Computed values

compound; space group; method; result
Sr3Br5Cl; #10; r2SCAN+rVV10; "electron effective mass along the b axis 0.35 m₀; effective electron mass at 32° to the [10−1] direction 0.40 m₀; effective electron mass at 22° to the [101] direction 0.43 m₀"
Ag3CuS2; #88; DFT (r2SCAN); "electron eff. mass (ab plane) 0.48 m₀; c-axis electron effective mass 0.55 m₀"
Rb6Be8O11; #2; DFT (r2SCAN); "effective electron mass at 9° to the [110] direction 0.46 m₀; effective electron mass at 9° to the [1−1−1] direction 0.53 m₀; effective electron mass at 13° to the [101] direction 0.58 m₀"
Sm4Mo4O11; #55; r2SCAN+U; "c-axis electron effective mass 6.5 m₀; electron effective mass along the b axis 44 m₀"